Calculated properties

Calculations on C5H3CoN8NaO2 in C2/c with r²SCAN+rVV10 yield a unit-cell volume of 1843 Å³ and a number of formula units Z of 8. With r²SCAN+rVV10, we obtain for orthorhombic Na<sub>2</sub>CuAs in Cmcm a cell volume V (16 atoms) of 325.8 Å³. With r²SCAN+D3(BJ), we obtain for hexagonal ScIn<sub>2</sub>Bi<sub>2</sub>As in P-6m2 a cell volume V of 210.0 Å³, a number of atoms in the cell of 6 and a volume per atom of 35.00 Å³. Calculations on VHfTaS6 in R3 with rev-vdW-DF2 yield a unit-cell volume (hexagonal axes) of 529.5 Å³ and a number of atoms in the cell of 27. Calculations on wolframite-type indium tantalate with PBEsol yield a unit cell volume of 145.3 Å³ and a number of atoms in the cell of 12. With MACE-MPA-0 (machine-learned potential), we obtain for MnPtAgSn in F-43m a unit cell volume (Z = 4) of 278.5 Å³. Calculations on tetragonal Ta<sub>2</sub>Nb<sub>8</sub>O<sub>7</sub> in P4/mmm with r2SCAN yield a cell volume of 226.6 Å³, a number of formula units Z of 1 and a volume per atom of 13.33 Å³. Calculations on orthorhombic Ti<sub>6</sub>Co<sub>5</sub>Ir in Immm with r2SCAN yield a volume of the unit cell of 327.7 Å³ and a number of atoms in the cell of 24. With PET-OMat-S (machine-learned potential), we obtain for Ba2AgMg4Al3 in P-4m2 a unit cell volume (Z = 1) of 278.4 Å³ and a volume per atom of 27.84 Å³. Calculations on orthorhombic KNaBi<sub>2</sub>Ti<sub>4</sub>O<sub>12</sub> in Amm2 with SevenNet-0 (machine-learned potential) yield a cell volume of 551.0 Å³, a number of formula units Z of 2 and a volume per atom of 13.78 Å³. With PBEsol, we obtain for tetragonal NiAu<sub>6</sub>Al in P4/mmm a volume of the unit cell of 127.0 Å³ and a number of atoms in the cell of 8. With PBEsol, we obtain for Mo3Pb in Pm-3n a unit cell volume (8 atoms) of 134.4 Å³. With SevenNet-l3i5 (machine-learned potential), we obtain for AgGaSeTe in I212121 a volume of the conventional unit cell (Z = 4) of 459.2 Å³. With HSEsol, we obtain for monoclinic Be<sub>2</sub>ZnCdS<sub>4</sub> in Pc a cell volume of 280.3 Å³ and a number of atoms in the cell of 16. With r2SCAN, we obtain for hexagonal SrCuP in P6<sub>3</sub>/mmc a unit-cell volume (Z = 2) of 124.1 Å³. Calculations on monoclinic Be<sub>3</sub>B<sub>2</sub>C<sub>4</sub>N<sub>4</sub> in C2 with r²SCAN+rVV10 yield a conventional cell volume (Z = 2) of 301.9 Å³. Calculations on 1T-tin disulfide with r²SCAN+D3(BJ) yield a cell volume V (3 atoms) of 68.85 Å³. With r2SCAN, we obtain for trigonal CeCuAsH in P-3m1 a cell volume V of 130.6 Å³ and a number of formula units Z of 2. With PET-OMat-S (machine-learned potential), we obtain for CoPd3AgCd3 in P4mm a unit cell volume of 136.7 Å³ and a number of atoms in the cell of 8. With SOGGA11, we obtain for hexagonal V<sub>4</sub>ZnCuC<sub>2</sub> in P-6m2 a conventional cell volume (Z = 1) of 99.05 Å³. With PBEsol, we obtain for orthorhombic CoMn in Pmmn a volume of the conventional unit cell of 40.31 Å³ and a number of formula units Z of 2. Calculations on orthorhombic potassium metavanadate in Pnma with r2SCAN yield a unit-cell volume of 318.0 Å³, a number of atoms in the cell of 20 and a volume per atom of 15.90 Å³. Calculations on triclinic TaNb<sub>3</sub>Sn<sub>2</sub>O<sub>12</sub> in P1 with PBEsol0+SOC yield a unit-cell volume of 227.0 Å³ and a number of atoms in the cell of 18. With r²SCAN+U, we obtain for rhombohedral Ca<sub>3</sub>Cr<sub>2</sub>(SeO<sub>3</sub>)<sub>6</sub> in R-3c a volume of the conventional unit cell (hexagonal axes) of 2429 Å³, a number of atoms in the cell of 174 and a volume per atom of 13.96 Å³.